compound  space group  method  conduction-band effective mass [m₀]
tetragonal CsLiHgSe2  I-4m2  PBEsol+D3  0.13